Calculated properties

At the HSE06 with spin-orbit coupling where it matters, averaged at 300 K, over all directions level, CuPt-ordered Ga0.5Al0.5As shows a mean hole mass in HSE06 of 0.47 mₑ.